Sc4GeTe4 (C2/m)
functional: r2SCAN+rVV10
MFP below which phonons contribute 50% of κ<sub>lat</sub> at 300 K (r²SCAN, BTE): 61.0 nm
fractional four-phonon contribution to the inverse lifetime of heat-carrying phonons at 300 K from Boltzmann transport theory at the r2SCAN level: 4.6 %